Computed values

Within the Boltzmann equation for a metal (on r²SCAN's electron-phonon coupling, with PBEsol's spin-orbit correction), Hf3ZnO (Cmcm) is found to have a conduction-electron mean free path at 300 K calculated with r2SCAN plus any correction for spin-orbit interaction of 3.4 nm, a phonon contribution to the electrical resistivity at 300 K of 47.96 μΩ·cm, a r2SCAN resistivity of a square wire of width 8 nm at 300 K, including any spin-orbit correction of 30.1 μΩ·cm, a Drude relaxation time at 300 K (r2SCAN, with any spin-orbit correction) of 7.3 fs, a maximum-to-minimum directional resistivity ratio from r2SCAN with any spin-orbit coupling correction of 5.21 and a minimum over directions of the phonon-limited resistivity ρ at 300 K (r2SCAN, with SOC correction if any) of 24.67 μΩ·cm.
ZrMo7 (Im-3m) was studied in phonons alone in r²SCAN, at 300 K, where its conduction-electron mean free path at 300 K calculated with r2SCAN plus any correction for spin-orbit interaction equals 15.0 nm and its phonon contribution to the electrical resistivity at 300 K equals 6.19 μΩ·cm.
Y4N3 (R-3m) was studied in phonons alone in r²SCAN, at 300 K, where its conduction-electron mean free path at 300 K calculated with r2SCAN plus any correction for spin-orbit interaction equals 10.7 nm and its resistivity due to phonon scattering at 300 K, calculated with the r2SCAN functional and any correction for spin-orbit interaction equals 29.98 μΩ·cm.
Nb6MoRu (I4/mmm) was studied in phonons alone in r²SCAN, at 300 K, where its conduction-electron mean free path at 300 K calculated with r2SCAN plus any correction for spin-orbit interaction equals 10.8 nm and its phonon contribution to the electrical resistivity at 300 K equals 7.77 μΩ·cm.
Ca2LaN2 (R-3m) was studied in phonons alone in r²SCAN, at 300 K, where its conduction-electron mean free path at 300 K calculated with r2SCAN plus any correction for spin-orbit interaction equals 31.3 nm and its resistivity due to phonon scattering at 300 K, calculated with the r2SCAN functional and any correction for spin-orbit interaction equals 16.10 μΩ·cm.
V3GeC (Cmcm) was studied in phonons alone in r²SCAN, at 300 K, where its conduction-electron mean free path at 300 K calculated with r2SCAN plus any correction for spin-orbit interaction equals 3.1 nm and its resistivity due to phonon scattering at 300 K, calculated with the r2SCAN functional and any correction for spin-orbit interaction equals 51.54 μΩ·cm.
Sc2TiN3 (I4/mmm) was studied in phonons alone in r²SCAN, at 300 K, where its conduction-electron mean free path at 300 K calculated with r2SCAN plus any correction for spin-orbit interaction equals 8.4 nm and its resistivity due to phonon scattering at 300 K, calculated with the r2SCAN functional and any correction for spin-orbit interaction equals 18.55 μΩ·cm.